DFT results

| Crystal | Space group | Functional | Elastic constant (C11) [GPa] | Elastic constant (C12) [GPa] | Elastic constant (C13) [GPa] | Elastic constant (C22) [GPa] | Elastic constant (C23) [GPa] | Elastic constant (C33) [GPa] |
|---|---|---|---|---|---|---|---|---|
| monoclinic SrSn5Se6 | C2/m | r2SCAN+rVV10 | 90.2 | 23.9 | 41.9 | 88.1 | 40.3 | 76.1 |
| orthorhombic MgMnB4 | Cmmm | r²SCAN | 527 | 73.6 | 46.5 | 504 | 62.4 | 375 |
| orthorhombic potassium metaarsenate | P212121 | r²SCAN | 62.3 | 17.1 | 12.1 | 41.0 | 10.2 | 34.3 |
| monoclinic Sr8In2P | C2/m | r²SCAN | 23.1 | 14.7 | 14.7 | 30.4 | 10.6 | 22.2 |